DFT-HSE06 gives CoF2 (P42/mnm) a cell volume V (Z = 2) of 70.80 Å³.

PET-MAD-S 1.6 (machine-learned potential) predicts that demicheleite-(I) (BiSI) (Pnma) has a cell volume V (Z = 4) of 390.1 Å³ and a volume per atom of 32.51 Å³.

AM05 gives calcium strontium tin oxide (CaSrSn2O6) (P4/mmm, no. 123) a cell volume V of 135.2 Å³ and a number of formula units Z of 1.

DFT-r2SCAN predicts that Eu3Dy2Si3 (C2/m) has a cell volume V of 1688 Å³, a number of atoms in the cell of 64 and a volume per atom of 26.37 Å³.

r²SCAN+D3(BJ) gives SrAs2Sc2O7 (R32, no. 155) a cell volume V (hexagonal axes) of 634.9 Å³ and a number of formula units Z of 3.

DFT-r2SCAN predicts that scandium molybdenum boride (ScMoB4) (Immm, no. 71) has a cell volume V (Z = 2) of 109.3 Å³.

DFT-PBEsol predicts that the Ti-Nb-Au compound Ti3Nb3Au2 (R32, no. 155) has a cell volume V (hexagonal axes) of 399.6 Å³ and a number of atoms in the cell of 24.

DFT-PBE gives alpha-molybdenum diboride (P6/mmm, no. 191) a cell volume V (3 atoms) of 26.38 Å³.

DFT-HSE06 predicts that corundum-type diindium trisulfide has a cell volume V (hexagonal axes, 30 atoms) of 663.9 Å³.

SevenNet-l3i5 (machine-learned potential) gives scandium indium gallium sulfide (Sc2InGaS6) (P-3m1, no. 164) a cell volume V of 228.9 Å³ and a number of atoms in the cell of 10.

DFT-r2SCAN predicts that ScNbO4 (scandium orthoniobate) (I-4m2, no. 119) has a cell volume V of 157.8 Å³, a number of atoms in the cell of 12 and a volume per atom of 13.15 Å³.

DFT-r2SCAN gives indium gallium aluminum phosphide (InGa2AlP4) (P-42m, no. 111) a cell volume V of 172.7 Å³ and a number of formula units Z of 1.

PBEsol+D3(BJ) gives SiSe2 (silicon(IV) selenide) (Ibam, no. 72) (remark: doubtful: it relaxed to a cell whose proportions differ from the given one's by over 8%) a cell volume V (Z = 4) of 296.6 Å³.

DFT-r2SCAN gives NaSbSe2 (R-3m, no. 166) a cell volume V (hexagonal axes, 12 atoms) of 310.1 Å³.

DFT-r2SCAN gives Na2Mg2NiGa4Al18Ti2O41 (C2/m, no. 12) a cell volume V (Z = 2) of 1400 Å³.

DFT-r2SCAN gives yttrium rhodium phosphide (YRh2P2) (P4/nmm, no. 129) a cell volume V (10 atoms) of 158.9 Å³.

DFT-r2SCAN gives ordered ZnS0.5Se0.5 (Pmmn, no. 59) a cell volume V (8 atoms) of 140.0 Å³.

PET-OMat-S (machine-learned potential) gives NiGe (nickel monogermanide) (P6_3/mmc, no. 194) a cell volume V (4 atoms) of 56.59 Å³.

r²SCAN+D3(BJ) gives tungsten tin sulfide (WSnS4) (Imma, no. 74) a cell volume V of 532.3 Å³ and a number of formula units Z of 4.

revTPSS predicts that strontium aluminum lead oxide (SrAl2PbO6) (P4/mmm, no. 123) has a cell volume V (10 atoms) of 108.2 Å³.

r²SCAN+rVV10 gives cesium niobium selenide (CsNbSe2) (P-6m2, no. 187) a cell volume V (Z = 1) of 100.0 Å³ and a volume per atom of 25.01 Å³.

DFT-PBEsol predicts that cadmium zinc selenide (CdZn2Se3) (P3m1, no. 156) has a cell volume V of 144.8 Å³ and a number of atoms in the cell of 6.

DFT (LDA) predicts that GeBi2In2Te7 (P-3m1) has a cell volume V (12 atoms) of 364.5 Å³ and a volume per atom of 30.37 Å³.

DFT-PBEsol predicts that the W-Mo-Tc-Al compound W6Mo4Tc3Al (P4/mmm, no. 123) has a cell volume V (14 atoms) of 211.7 Å³.

HSEsol predicts that Cu16Be7SnGe8Te32 (P-4, no. 81) has a cell volume V of 1645 Å³ and a number of formula units Z of 1.

r²SCAN+rVV10 predicts that Na2Cd2Se2S (C2/m, no. 12) has a cell volume V of 365.8 Å³, a number of atoms in the cell of 14 and a volume per atom of 26.13 Å³.

DFT-HSE06 gives calcium manganese phosphide (CaMn2P2) (P-3m1, no. 164) (remark: doubtful) a cell volume V of 105.4 Å³ and a number of atoms in the cell of 5.

SevenNet-0 (machine-learned potential) gives the Ta-Ti-Mn-Al compound TaTiMn4Al2 (P4/mmm, no. 123) a cell volume V (8 atoms) of 106.8 Å³.

DFT-r2SCAN predicts that barium cadmium antimonide (Ba2CdSb2) (Cmc2_1, no. 36) has a cell volume V (20 atoms) of 770.6 Å³.

HSE12s gives sodalite-type C4A3 a cell volume V of 672.8 Å³, a number of formula units Z of 2 and a volume per atom of 14.63 Å³.

MACE-MPA-0 (machine-learned potential) gives RbSn2PCl6 (P4/mmm, no. 123) a cell volume V of 326.0 Å³ and a number of formula units Z of 1.

DFT-PBE predicts that stishovite (silicon(IV) oxide) has a cell volume V (6 atoms) of 48.62 Å³ and a volume per atom of 8.103 Å³.